Calculated properties

* CuAgCs2F6 [I4/mmm]: DFT-r2SCAN first-neighbor distance r(Cu–F) 1.94 Å, first-neighbor distance r(Ag–F) 2.38 Å, first-neighbor distance r(Cs–F) 3.07 Å
* RbF4 [P1]: DFT-r2SCAN dNN(F–F) 1.48 Å, first-neighbor distance r(Rb–F) 2.79 Å
* Ac2LiSbO6 [C2/m]: DFT-r2SCAN first-neighbor distance r(Sb–O) 1.98 Å, first-neighbor distance r(Li–O) 2.11 Å, first-neighbor distance r(Ac–O) 2.52 Å
* Mn12Sc [I-4m2]: DFT-r2SCAN dNN(Mn–Mn) 2.49 Å, first-neighbor distance r(Sc–Mn) 3.05 Å
* C16H14N2O10 [P-1]: r²SCAN+rVV10 first-neighbor distance r(H–O) 0.97 Å, first-neighbor distance r(C–H) 1.08 Å, first-neighbor distance r(C–O) 1.23 Å, dNN(N–N) 1.25 Å, dNN(C–C) 1.38 Å
* Ga12RuSc4 [Im-3m]: DFT-r2SCAN first-neighbor distance r(Ru–Ga) 2.43 Å, dNN(Ga–Ga) 2.71 Å, first-neighbor distance r(Sc–Ga) 2.94 Å
* Zn2Ag5F12 [C2/m]: DFT-r2SCAN first-neighbor distance r(Zn–F) 1.99 Å, first-neighbor distance r(Ag–F) 2.13 Å
* PtIr [R-3m]: DFT-r2SCAN dNN(Ir–Ir) 2.65 Å, dNN(Pt–Pt) 2.75 Å